Computed values

At the HSE06 level, K2MgNb4O8 (R-3m) shows a volume of the unit cell (hexagonal axes) of 1099 Å³ and a number of atoms in the cell of 90.

According to r²SCAN+rVV10, MoOClF (Immm) has a volume of the conventional unit cell of 267.5 Å³, a number of formula units Z of 4 and a volume per atom of 16.72 Å³.

According to r2SCAN, InGa4AlNP5 (Cm) has a unit cell volume of 465.9 Å³ and a number of formula units Z of 2.

According to r2SCAN, K4B10O15(OH)4 (C2/c) has a unit-cell volume (Z = 4) of 1628 Å³.

According to rVV10, Xe (Fm-3m) has a volume of the conventional unit cell of 219.9 Å³ and a number of atoms in the cell of 4.

At the PBE level, Ti2Ni3C4 (P63/mmc) shows a unit cell volume of 177.5 Å³ and a number of formula units Z of 2.

At the r2SCAN level, MgO6Pt2Rh (Cmmm) shows a volume of the conventional unit cell of 221.8 Å³, a number of formula units Z of 2 and a volume per atom of 11.09 Å³.

At the r²SCAN+rVV10 level, Na4Te3 (R-3m) shows a cell volume V (hexagonal axes) of 673.0 Å³, a number of atoms in the cell of 21 and a volume per atom of 32.05 Å³.

According to PET-OMAD-S (machine-learned potential), C2Hf2NZr (P3m1) has a cell volume (Z = 1) of 72.67 Å³.

At the Stillinger-Weber (force field) level, CdTe2Zn (P-4m2) shows a unit cell volume of 248.5 Å³ and a number of atoms in the cell of 8.

According to PET-OMat-S (machine-learned potential), Cd4MgTe5 (I-4) has a unit cell volume of 719.1 Å³ and a number of formula units Z of 2.

According to PBEsol, N6Sr (Fddd) has a conventional cell volume of 822.0 Å³, a number of formula units Z of 8 and a volume per atom of 14.68 Å³.

At the PBEsol level, Ru6Si4SrZr (P6/mmm) shows a unit cell volume (12 atoms) of 188.4 Å³.

At the MACE-MPA-0 (machine-learned potential) level, AlCo4Ti3 (Im-3m) shows a unit-cell volume (16 atoms) of 203.6 Å³ and a volume per atom of 12.72 Å³.

According to SevenNet-0 (machine-learned potential), Se2Ta (Pa-3) has a unit cell volume of 263.1 Å³ and a number of atoms in the cell of 12.

According to r2SCAN, BaMg (Fd-3m) has a unit cell volume of 584.2 Å³ and a number of formula units Z of 8.

At the r2SCAN level, GeSe (P213) shows a volume of the unit cell (Z = 4) of 201.3 Å³ and a volume per atom of 25.16 Å³.

At the r²SCAN+rVV10 level, BFO2Sn (C2) shows a unit cell volume of 291.2 Å³, a number of atoms in the cell of 20 and a volume per atom of 14.56 Å³.

According to r²SCAN+rVV10, Bi3Pt2 (R-3c) has a unit-cell volume (hexagonal axes) of 767.1 Å³ and a number of atoms in the cell of 30.

According to optB88-vdW, Bi2Ca (Cmcm) has a unit cell volume of 380.0 Å³ and a number of atoms in the cell of 12.

According to SevenNet-l3i5 (machine-learned potential), Fe6InSi (R-3m) has a volume of the unit cell (hexagonal axes, 24 atoms) of 300.1 Å³ and a volume per atom of 12.51 Å³.

According to N12, AsIr4Sb3Se4 (R3) has a cell volume (hexagonal axes) of 682.5 Å³, a number of atoms in the cell of 36 and a volume per atom of 18.96 Å³.

At the PBE level, Y2Fe3Co (P63/mmc) shows a unit cell volume of 193.6 Å³ and a number of formula units Z of 2.

According to LDA, AgBa2Sb (Fm-3m) has a cell volume (16 atoms) of 521.5 Å³ and a volume per atom of 32.59 Å³.